DFT results

* α-trisilicon tetranitride [P31c], Y dopant on a Si site, site 6c at 0.08 0.51 0: r2SCAN with HSE06 band edges (0/-) thermodynamic transition level above the valence band edge 1.77 eV, (0/-) thermodynamic transition level below the conduction band edge 4.36 eV
* BaSbO2Cl [Cmcm], Sb vacancy: hybrid DFT (HSE06) (2-/3-) thermodynamic transition level above the valence band edge 1.97 eV, (2-/3-) thermodynamic transition level below the conduction band edge 2.01 eV
* 2H-tungsten(IV) sulfide, Al interstitial: r2SCAN+rVV10 with HSE06 band edges (remark: further charges may be stable) (3+/2+) thermodynamic transition level above the valence band edge 0.04 eV, (3+/2+) thermodynamic transition level below the conduction band edge 1.54 eV, (2+/+) thermodynamic transition level above the valence band edge 0.40 eV, (2+/+) thermodynamic transition level below the conduction band edge 1.18 eV, (+/0) thermodynamic transition level above the valence band edge 1.50 eV, (+/0) thermodynamic transition level below the conduction band edge 0.08 eV
* Sb₂S₆O₂₁ [P1̄], missing O atom, site 2i at 0.38 0.09 0.09: DD-RSH-CAM (2+/0) thermodynamic transition level above the valence band edge 3.11 eV, (2+/0) thermodynamic transition level below the conduction band edge 4.92 eV
* CuInSiS₄ [I4̄], Sn dopant on an In site: hybrid DFT (HSE06) (+/0) thermodynamic transition level above the valence band edge 1.69 eV, (+/0) thermodynamic transition level below the conduction band edge 1.03 eV, (0/-) thermodynamic transition level above the valence band edge 1.88 eV, (0/-) thermodynamic transition level below the conduction band edge 0.83 eV
* monoclinic gallium sesquioxide, Zn dopant on a Ga site, site 4i at 0.09 0 0.29: hybrid DFT (HSE06) (remark: further charges may be stable) (0/-) thermodynamic transition level above the valence band edge 0.99 eV, (0/-) thermodynamic transition level below the conduction band edge 3.22 eV [expt.: Ga2O3 (β, C2/m): defect level above the valence band 0.79 eV (film, for Zn, deep acceptor, Zn on Ga site, Mg-Zn co-doped, optical absorption)]
* beta-carborundum, F dopant on a C site: hybrid DFT (HSE06) (remark: further charges may be stable) (3+/2+) thermodynamic transition level above the valence band edge 1.10 eV, (3+/2+) thermodynamic transition level below the conduction band edge 1.13 eV, (2+/+) thermodynamic transition level above the valence band edge 1.57 eV, (2+/+) thermodynamic transition level below the conduction band edge 0.66 eV, (+/0) thermodynamic transition level below the conduction band edge 0.04 eV
* Sr5Mo2N7 [P-1], S on N's site, site 2i at 0.47 0.35 0.42: hybrid DFT (HSE06) (remark: further charges may be stable) (+/0) thermodynamic transition level above the valence band edge 1.50 eV, (+/0) thermodynamic transition level below the conduction band edge 0.59 eV
* BaLa₂PtO₅ [P4/mbm], missing O atom, site 2b at 0 0 0.5: r2SCAN with HSE06 band edges (remark: further charges may be stable) (2+/0) thermodynamic transition level above the valence band edge 1.57 eV, (2+/0) thermodynamic transition level below the conduction band edge 2.10 eV
* Bi₃In₄S₁₀ [P1̄], Br dopant on a S site, site 2i at 0.37 0.52 0.9: DD-RSH-CAM (+/-) thermodynamic transition level above the valence band edge 1.35 eV, (+/-) thermodynamic transition level below the conduction band edge 0.28 eV
* MgCdZn₂Te₄ [I4̄2m], missing Te atom: r2SCAN+rVV10 with HSE06 band edges (2+/0) thermodynamic transition level above the valence band edge 0.86 eV, (2+/0) thermodynamic transition level below the conduction band edge 1.38 eV, (0/2-) thermodynamic transition level above the valence band edge 1.84 eV, (0/2-) thermodynamic transition level below the conduction band edge 0.40 eV
* tellurium(IV) oxide (TeO₂) [C2/c], F dopant on an O site: r2SCAN+rVV10 with HSE06 band edges (remark: further charges may be stable) (+/-) thermodynamic transition level above the valence band edge 2.49 eV, (+/-) thermodynamic transition level below the conduction band edge 1.28 eV
* zinc selenite (ZnSeO₃) [Pnma], missing Zn atom: r2SCAN with HSE06 band edges (-/2-) thermodynamic transition level above the valence band edge 1.39 eV, (-/2-) thermodynamic transition level below the conduction band edge 3.79 eV
* CuAu-ordered Ga2AsP [P-4m2], P vacancy: DD-RSH-CAM (remark: further charges may be stable) (2-/3-) thermodynamic transition level above the valence band edge 1.85 eV, (2-/3-) thermodynamic transition level below the conduction band edge 0.05 eV
* magnesium silicon diphosphide (MgSiP₂) [Pna2₁], H interstitial: DD-RSH-CAM (+/-) thermodynamic transition level above the valence band edge 1.73 eV, (+/-) thermodynamic transition level below the conduction band edge 0.99 eV
* HfZrO4 [Pc], Sc on Hf's site next to Ta on Hf's site, an ordered alloy: DFT (r2SCAN) (remark: some electrons of Sc_Hf–Ta_Hf(-4) may be the host's own) (-/4-) thermodynamic transition level above the valence band edge 4.40 eV